DFT results

Ca₃Zn₂Sn₃ in Cmcm, no. 63
functional: r2SCAN meta-GGA
cell volume: 814.7 Å³
number of atoms in the cell: 32